First-principles data

## CaPb2Te3 (I4/mmm, tetragonal)
DFT (r2SCAN) results
cell volume: 411.3 Å³
number of atoms in the cell: 12
volume per atom: 34.28 Å³

## ordered HfSb0.5As0.25P0.25 (P-3m1, trigonal)
DFT (r2SCAN) results
unit-cell volume: 168.7 Å³
number of atoms in the cell: 8

## cubic barium yttrium tantalate
DFT-LDA results
unit cell volume: 579.3 Å³
number of atoms in the cell: 40

## GaIn2N5Sc2 (R-3m, rhombohedral)
optB88-vdW results
unit cell volume (hexagonal axes): 355.0 Å³
number of formula units Z: 3